DFT results

According to r2SCAN, Y2VO4(PO4) (I-4m2, no. 119) has a CV at 50 K of 26 J/(mol K), a CV at 100 K of 88 J/(mol K), a CV at 200 K of 166 J/(mol K), a CV at 298 K of 209 J/(mol K), a CV at 600 K of 266 J/(mol K) and a CV at 1000 K of 286 J/(mol K).